{"compound": "NdAlO3(10-14)/trigonal SiO2(10-10) stack", "method": "r2SCAN+rVV10 with HSE06 band edges", "remark": "4f levels left out", "valence band offset ΔEv (positive if lower in the substrate) [eV]": 1.47, "conduction band offset ΔEc (positive if lower in the substrate) [eV]": -0.719}
{"compound": "LuTaO4(11-1)/InNbO4(11-1) stack", "method": "r2SCAN+rVV10 with HSE06 band edges", "valence band offset ΔEv (positive if lower in the substrate) [eV]": 0.126, "conduction band offset ΔEc (positive if lower in the substrate) [eV]": 0.965}